LaCo3Ga4 in P4/mmm by DFT (r2SCAN) → magnetic moment 0.00 μB/formula unit
RhPt3Si2 in P-4m2 by DFT (r2SCAN) → net moment per formula unit 0.00 μB
Ti2Mo in C2/m by DFT (r2SCAN) → magnetic moment 0.00 μB/formula unit
barium digermanide (BaGe2) in P-3m1 by DFT (r2SCAN) → total spin moment per formula unit 0.00 μB
Al4O5 in C2/c by DFT (r2SCAN) → net moment 0.00 μB per formula unit
RbPaSe3 in R-3m by r²SCAN+rVV10 → magnetic moment 0.00 μB per formula unit
AgIn2AsTe2 in Cc by HSE06+D3 → total spin moment 0.00 μB per formula unit
L12 ErPt3 by DFT (r2SCAN) (remark: 4f moments left out) → magnetic moment 0.00 μB/formula unit
Fe7RhSe16 in R-3 by DFT (r2SCAN) → net moment 0.00 μB per formula unit
Fe2Co3Ni3 in Pmc21 by DFT (PBEsol) (remark: another spin order may be lower) → total spin moment per formula unit 11.66 μB
Cr2InAs3 in P-6m2 by r²SCAN+rVV10 → total spin moment 0.00 μB/formula unit
LuNiGa2 in Cmcm by DFT (r2SCAN) → total spin moment 0.00 μB/formula unit
LiGdW2O8 in P-1 by DFT (r2SCAN) → magnetic moment per formula unit 7.00 μB
Ga2SbP in P-4m2 by r²SCAN+rVV10 → magnetic moment per formula unit 0.00 μB
silica (SiO2) in Ama2 by DFT (PBE) → net moment 0.00 μB per formula unit
Hf7Al3B20 in P-6m2 by DFT (r2SCAN) → magnetic moment per formula unit 0.00 μB
Zr3Nb2MoO in Fd-3m by DFT (PBEsol) → total spin moment per formula unit 0.00 μB
Li4MnCo3O8 in R-3m by DFT (PBEsol) (remark: another spin order may be lower) → magnetic moment per formula unit 2.00 μB
Ba2ZnCuP2 in P-6m2 by HISS (remark: another spin order may be lower) → magnetic moment 0.71 μB/formula unit
BaCaFeN2 in C2/m by DFT (r2SCAN) → net magnetic moment per formula unit 0.00 μB
ScIrIn in Pnma by DFT (r2SCAN) → net magnetic moment 0.00 μB per formula unit
Ca2Sb2O7 in P21 by hybrid DFT (HSE06) → net magnetic moment 0.00 μB/formula unit
MgCrTeO6 in P312 by mBEEF (remark: another spin order may be lower) → net magnetic moment 2.00 μB per formula unit
Cs2CuNbTe4 in Fddd by DFT (r2SCAN) → net magnetic moment per formula unit 0.00 μB
YZr4N4 in C2/m by DFT (r2SCAN) → net moment 0.00 μB/formula unit
ScMn4Si2 in Cmmm by DFT (r2SCAN) → net magnetic moment 0.00 μB per formula unit
TlFeSi3O8 in P-1 by DFT (r2SCAN) → magnetic moment 0.00 μB per formula unit
Ag2MnSO6 in R3 by DFT (r2SCAN) (remark: another spin order may be lower) → total spin moment 3.00 μB per formula unit
K2Be2O3 in P21/c by DFT (r2SCAN) → total spin moment 0.00 μB/formula unit
rock-salt ScAs in Fm-3m by r²SCAN+rVV10 → magnetic moment 0.00 μB/formula unit
BiCu2I5 in I4/m by r²SCAN+rVV10 → net moment 0.00 μB/formula unit
Tl2GeS3 in Cmc21 by DFT (r2SCAN) → net moment per formula unit 0.00 μB